Computed values

gold(III) phosphate (AuPO4) [C2/c, no. 15] was studied in r²SCAN, where its Au 5d electron count per atom (filled states) equals 8.8, its normalized first moment of the occupied Au 5d projected density of states about the VBM equals -3.28 eV, its P 3p electron count per atom (filled states) equals 1.0, its normalized first moment of the occupied P 3p projected density of states about the VBM equals -5.50 eV, its O 2p electron count per atom (filled states) equals 5.0 and its normalized first moment of the occupied O 2p projected density of states about the VBM equals -3.40 eV.
BaPbTeO6 [P312] was studied in r²SCAN, where its Te 5s electron count per atom (filled states) equals 0.7, its normalized first moment of the occupied Te 5s projected density of states about the VBM equals -8.95 eV, its Te 5p electron count per atom (filled states) equals 1.2, its normalized first moment of the occupied Te 5p projected density of states about the VBM equals -4.60 eV, its O 2p electron count per atom (filled states) equals 5.0 and its normalized first moment of the occupied O 2p projected density of states about the VBM equals -1.83 eV.
Within r²SCAN, Li6H4O [Cmcm, no. 63] is found to have an O 2p electron count per atom (filled states) of 5.5, a normalized first moment of the occupied O 2p projected density of states about the VBM of -1.32 eV, a H 1s electron count per atom (filled states) of 1.6 and a normalized first moment of the occupied H 1s projected density of states about the VBM of -2.04 eV.
HfTi2P [Cmcm] was studied in r²SCAN, where its Hf 5d electron count per atom (filled states) equals 3.2, its occupied Hf 5d band centre relative to E_F equals -1.74 eV, its Ti 3d electron count per atom (filled states) equals 2.9, its occupied Ti 3d band centre relative to E_F equals -1.43 eV, its P 3p electron count per atom (filled states) equals 3.8 and its occupied P 3p band centre relative to E_F equals -4.33 eV.
C8H20N2NiO6 [P21/c, no. 14] was studied in r²SCAN+rVV10, where its N 2p electron count per atom (filled states) equals 4.1, its normalized first moment of the occupied N 2p projected density of states about the VBM equals -5.88 eV, its H 1s electron count per atom (filled states) equals 0.6, its normalized first moment of the occupied H 1s projected density of states about the VBM equals -6.36 eV, its Ni 3d electron count per atom (filled states) equals 8.3 and its normalized first moment of the occupied Ni 3d projected density of states about the VBM equals -1.62 eV.
LaNi2Si2N [I4/mmm] was studied in r²SCAN, where its La 5d electron count per atom (filled states) equals 2.0, its occupied La 5d band centre relative to E_F equals -3.03 eV, its La 4f electron count per atom (filled states) equals 0.2, its occupied La 4f band centre relative to E_F equals -2.33 eV, its Ni 3d electron count per atom (filled states) equals 8.9 and its occupied Ni 3d band centre relative to E_F equals -2.57 eV.
RuIrTe4 [P2/m, no. 10] was studied in r²SCAN, where its Ru 4d electron count per atom (filled states) equals 7.4, its occupied Ru 4d band centre relative to E_F equals -2.91 eV, its Ir 5d electron count per atom (filled states) equals 8.0, its occupied Ir 5d band centre relative to E_F equals -3.73 eV, its Te 5s electron count per atom (filled states) equals 1.8 and its occupied Te 5s band centre relative to E_F equals -12.75 eV.
Sr2PtGaN [P21/m] was studied in r²SCAN, where its N 2p electron count per atom (filled states) equals 4.5 and its occupied N 2p band centre relative to E_F equals -2.65 eV.
Within r²SCAN, YbNbF7 [P21/m] is found to have an Yb 5d electron count per atom (filled states) of 0.8, an occupied Yb 5d band centre relative to E_F of -6.99 eV, an Yb 4f electron count per atom (filled states) of 13.3, an occupied Yb 4f band centre relative to E_F of -1.20 eV, a Nb 4d electron count per atom (filled states) of 2.3 and an occupied Nb 4d band centre relative to E_F of -7.30 eV.
Within r²SCAN, Co3In2Ge2 [C2/m, no. 12] is found to have a Ge 4s electron count per atom (filled states) of 1.4, an occupied Ge 4s band centre relative to E_F of -9.31 eV, a Ge 4p electron count per atom (filled states) of 2.8 and an occupied Ge 4p band centre relative to E_F of -4.22 eV.
Within r²SCAN+U, Hg2NpBr4 [P-1, no. 2] is found to have a Hg 5d electron count per atom (filled states) of 10, a normalized first moment of the occupied Hg 5d projected density of states about the VBM of -5.85 eV, a Np 6d electron count per atom (filled states) of 1.7, a Np 5f electron count per atom (filled states) of 4.2, a normalized first moment of the occupied Np 5f projected density of states about the VBM of -0.49 eV and a Br 4p electron count per atom (filled states) of 5.4.
Y6SnSb2 [P-62m, no. 189] was studied in r²SCAN+rVV10, where its Sb 5s electron count per atom (filled states) equals 1.5, its occupied Sb 5s band centre relative to E_F equals -9.88 eV, its Sb 5p electron count per atom (filled states) equals 3.8 and its occupied Sb 5p band centre relative to E_F equals -3.15 eV.
LaCe2Pd2Cu2Si4 [Immm, no. 71] was studied in r²SCAN, where its Ce 4f electron count per atom (filled states) equals 1.1, its occupied Ce 4f band centre relative to E_F equals -0.37 eV, its Pd 4d electron count per atom (filled states) equals 9.2, its occupied Pd 4d band centre relative to E_F equals -3.62 eV, its Cu 3d electron count per atom (filled states) equals 9.7 and its occupied Cu 3d band centre relative to E_F equals -3.55 eV.
Within r²SCAN, MnRuRhSn [F-43m] is found to have a Sn 5s electron count per atom (filled states) of 1.3, an occupied Sn 5s band centre relative to E_F of -8.69 eV, a Sn 5p electron count per atom (filled states) of 2.8 and an occupied Sn 5p band centre relative to E_F of -4.26 eV.
Ag2AsS3 [Imm2, no. 44] was studied in r²SCAN, where its Ag 4d electron count per atom (filled states) equals 9.8, its occupied Ag 4d band centre relative to E_F equals -3.11 eV, its As 4s electron count per atom (filled states) equals 1.6, its occupied As 4s band centre relative to E_F equals -11.87 eV, its As 4p electron count per atom (filled states) equals 2.7 and its S 3p electron count per atom (filled states) equals 4.7.
Within r²SCAN, Fe4Ni7Rh [P-1, no. 2] is found to have a Fe 3d electron count per atom (filled states) of 6.6, an occupied Fe 3d band centre relative to E_F of -3.36 eV, a Ni 3d electron count per atom (filled states) of 8.8, an occupied Ni 3d band centre relative to E_F of -2.30 eV, a Rh 4d electron count per atom (filled states) of 8.4 and an occupied Rh 4d band centre relative to E_F of -3.10 eV.
Y3Pt7Si4 [C2/m, no. 12] was studied in r²SCAN, where its Y 4d electron count per atom (filled states) equals 2.2, its occupied Y 4d band centre relative to E_F equals -3.37 eV, its Pt 5d electron count per atom (filled states) equals 9.0, its occupied Pt 5d band centre relative to E_F equals -4.08 eV, its Si 3p electron count per atom (filled states) equals 2.9 and its occupied Si 3p band centre relative to E_F equals -4.36 eV.
C12H14N2O6S [C2/c, no. 15] was studied in r²SCAN+rVV10, where its N 2p electron count per atom (filled states) equals 3.4, its normalized first moment of the occupied N 2p projected density of states about the VBM equals -5.91 eV, its S 3p electron count per atom (filled states) equals 1.5 and its normalized first moment of the occupied S 3p projected density of states about the VBM equals -8.07 eV.
Within r²SCAN, Mg2MoPt9 [P4/mmm, no. 123] is found to have a Mo 4d electron count per atom (filled states) of 5.1, an occupied Mo 4d band centre relative to E_F of -3.57 eV, a Pt 5d electron count per atom (filled states) of 9.0 and an occupied Pt 5d band centre relative to E_F of -3.56 eV.
Within r²SCAN, Sr2Rh2ZnIn [Ibam] is found to have an In 5p electron count per atom (filled states) of 2.2 and an occupied In 5p band centre relative to E_F of -3.02 eV.
Fr2CaTe2 [Ibam, no. 72] was studied in r²SCAN+rVV10, where its Te 5s electron count per atom (filled states) equals 1.9, its normalized first moment of the occupied Te 5s projected density of states about the VBM equals -9.42 eV, its Te 5p electron count per atom (filled states) equals 5.3 and its normalized first moment of the occupied Te 5p projected density of states about the VBM equals -0.79 eV.
Within r²SCAN, CrSn2 [Fddd, no. 70] is found to have a Cr 3d electron count per atom (filled states) of 5.1, an occupied Cr 3d band centre relative to E_F of -2.15 eV, a Sn 5s electron count per atom (filled states) of 1.6, an occupied Sn 5s band centre relative to E_F of -7.14 eV, a Sn 5p electron count per atom (filled states) of 2.6 and an occupied Sn 5p band centre relative to E_F of -3.32 eV.
Within r²SCAN, CaPaF6 [Fm-3m, no. 225] is found to have a Pa 6d electron count per atom (filled states) of 1.1, a normalized first moment of the occupied Pa 6d projected density of states about the VBM of -7.19 eV, a Pa 5f electron count per atom (filled states) of 1.7, a normalized first moment of the occupied Pa 5f projected density of states about the VBM of -2.57 eV, a F 2p electron count per atom (filled states) of 5.5 and a normalized first moment of the occupied F 2p projected density of states about the VBM of -6.52 eV.
Within r²SCAN, Ba2Pd6AlSn [C2/m, no. 12] is found to have a Ba 5p electron count per atom (filled states) of 6.0, an occupied Ba 5p band centre relative to E_F of -13.57 eV, a Pd 4d electron count per atom (filled states) of 9.5, an occupied Pd 4d band centre relative to E_F of -2.80 eV, an Al 3p electron count per atom (filled states) of 2.2 and an occupied Al 3p band centre relative to E_F of -2.68 eV.